{"formula": "ZnMg3Na4As4", "sg": "I-42m", "xc": "PET-OMAD-S (machine-learned potential)", "volume of the unit cell [Å³]": 529.3, "number of formula units Z": 2}
{"formula": "Sn2Ni3Sb2", "sg": "C2/m", "xc": "PBEsol", "unit cell volume [Å³]": 248.8, "number of atoms in the cell": 14}
{"formula": "CoRh2Zn", "sg": "Fm-3m", "xc": "r²SCAN", "unit cell volume [Å³]": 210.9, "number of formula units Z": 4}
{"formula": "Al4Cu6Rh3Ag3", "sg": "Cm", "xc": "MACE-MPA-0 (machine-learned potential)", "cell volume V [Å³]": 451.1, "number of formula units Z": 2, "volume per atom [Å³]": 14.10}
{"formula": "beta-Y2NCl3", "sg": "C2/m", "xc": "r²SCAN", "unit cell volume [Å³]": 549.5, "number of formula units Z": 4}
{"formula": "In3Sc4N7", "sg": "C2/m", "xc": "PBE", "volume of the unit cell (Z = 2) [Å³]": 340.4, "volume per atom [Å³]": 12.16}
{"formula": "Ir2RhCu", "sg": "Pmm2", "xc": "r2SCAN+SOC", "conventional cell volume (Z = 1) [Å³]": 54.09, "volume per atom [Å³]": 13.52}
{"formula": "H2TeAsF5", "sg": "P21", "xc": "rev-vdW-DF2", "remark": "doubtful: the cells may differ in a second way, such as a distortion that only some of them made, so their differences needn't come from the stated change", "conventional cell volume (Z = 2) [Å³]": 282.5}
{"formula": "NiZr2S4", "sg": "Cm", "xc": "PBEsol", "conventional cell volume [Å³]": 260.0, "number of atoms in the cell": 14, "volume per atom [Å³]": 18.57}
{"formula": "Cs3AsO2S2", "sg": "Imm2", "xc": "r²SCAN", "unit cell volume [Å³]": 514.3, "number of formula units Z": 2}
{"formula": "Ga4RhNi3", "sg": "R3", "xc": "r²SCAN", "cell volume (hexagonal axes) [Å³]": 306.2, "number of atoms in the cell": 24, "volume per atom [Å³]": 12.76}
{"formula": "sodium niobate", "sg": "P4mm", "xc": "SCAN+rVV10", "volume of the conventional unit cell (Z = 1) [Å³]": 61.67}
{"formula": "Zn4Au3PtSr2", "sg": "P-4m2", "xc": "r²SCAN", "unit-cell volume [Å³]": 208.3, "number of formula units Z": 1}
{"formula": "SrCaSb2As2", "sg": "Pm", "xc": "r²SCAN", "unit cell volume [Å³]": 166.8, "number of formula units Z": 1}
{"formula": "Cs3NaZn2Sn2", "sg": "Pm", "xc": "r²SCAN", "unit-cell volume [Å³]": 323.8, "number of atoms in the cell": 8}
{"formula": "OsNbP", "sg": "F-43m", "xc": "HSE06", "volume of the unit cell (Z = 4) [Å³]": 199.4}
{"formula": "Sb2O2Se", "sg": "I4/mmm", "xc": "MS0", "unit cell volume [Å³]": 167.7, "number of formula units Z": 2}
{"formula": "GaAl3AsSb3", "sg": "P3m1", "xc": "PBEsol", "cell volume [Å³]": 220.5, "number of formula units Z": 1}
{"formula": "TaCsS3", "sg": "P63/mmc", "xc": "r2SCAN+rVV10", "cell volume V (Z = 2) [Å³]": 270.4}
{"formula": "vanadium monoxide", "sg": "C2/m", "xc": "r²SCAN", "unit cell volume (Z = 10) [Å³]": 203.8}
{"formula": "platinum dibismuthide", "sg": "P31m", "xc": "PBE+D3(BJ)", "cell volume (Z = 3) [Å³]": 228.1}
{"formula": "CrFrTe2", "sg": "R3m", "xc": "r2SCAN+rVV10", "unit cell volume (hexagonal axes, 12 atoms) [Å³]": 395.3}
{"formula": "Ge7S2SeTe4", "sg": "R3m", "xc": "PBEsol", "volume of the conventional unit cell (hexagonal axes, 42 atoms) [Å³]": 983.8}
{"formula": "NbTaHf2Ge2", "sg": "Immm", "xc": "BEEF-vdW", "cell volume [Å³]": 221.6, "number of formula units Z": 2}